TiTaNb2N4 (space group P3m1) was studied in GGA-PBEsol, where its unit-cell volume equals 81.32 Å³ and its number of formula units Z equals 1. Within r²SCAN, tetragonal Zn$_{3}$SSe$_{2}$ (space group I$\bar{4}$m2) is found to have a unit-cell volume of 259.7 Å³, a number of atoms in the cell of 12 and a volume per atom of 21.64 Å³. Within r²SCAN, monoclinic Hg$_{2}$MgZn$_{3}$S$_{6}$ (space group Cm) is found to have a unit-cell volume of 530.6 Å³ and a number of formula units Z of 2. Within r2SCAN+rVV10, monoclinic BaThBr$_{6}$ (space group C2/c) is found to have a unit-cell volume (32 atoms) of 1165 Å³ and a volume per atom of 36.42 Å³. PbB2SnO6 (space group R-3) was studied in LAK, where its unit-cell volume (hexagonal axes) equals 372.3 Å³ and its number of atoms in the cell equals 30. rhombohedral Sr$_{2}$GeI$_{6}$ (space group R$\bar{3}$m) was studied in r2SCAN+D3(BJ), where its unit-cell volume (hexagonal axes, 27 atoms) equals 1140 Å³ and its volume per atom equals 42.22 Å³. Ga5Al2Sb7 (space group I-4m2) was studied in GGA-PBEsol, where its unit-cell volume (28 atoms) equals 805.8 Å³. Within r2SCAN+U, NbWO5 (space group P2/m) is found to have a unit-cell volume (28 atoms) of 381.9 Å³. ramsdellite TiO$_{2}$ was studied in DFT-LDA, where its unit-cell volume (12 atoms) equals 130.4 Å³. Au (space group Fm-3m) was studied in EAM (force field), where its unit-cell volume (4 atoms) equals 67.92 Å³. Sc2InGaAl2N6 (space group P1) was studied in PET-OMat-S (machine-learned potential), where its unit-cell volume (24 atoms) equals 253.1 Å³ and its volume per atom equals 10.55 Å³. Within r²SCAN, tetragonal Sr$_{2}$LuAgF$_{8}$ (space group I4/mmm) is found to have a unit-cell volume of 359.4 Å³ and a number of atoms in the cell of 24. Within r²SCAN, LiZrIr2 (space group P63/mmc) is found to have a unit-cell volume of 130.7 Å³ and a number of formula units Z of 2. Within r²SCAN, monoclinic CrAu$_{2}$ (space group C2/m) is found to have a unit-cell volume (Z = 2) of 100.4 Å³ and a volume per atom of 16.74 Å³. Within HSE, trigonal DyTiSbO$_{6}$ (space group P312) is found to have a unit-cell volume (9 atoms) of 111.9 Å³. Within GGA-PBEsol, rhombohedral NaLiTa$_{2}$O$_{6}$ (space group R3) is found to have a unit-cell volume (hexagonal axes, 30 atoms) of 336.9 Å³.